Simulation summary

Crystal; Space group; Theory; N_V (300 K) [cm^-3]; Energy offset ΔE to the next same-spin valence band [eV]; Absolute VBM↑–VBM↓ separation [eV]
orthorhombic CrV16O41; Pmm2, No. 25; r2SCAN+U+rVV10; 2e+20; 0.04; 1.98